First-principles data

1. Ir-Zn compound Ir2Zn5 in C2/c: r2SCAN net moment per formula unit 0.00 μB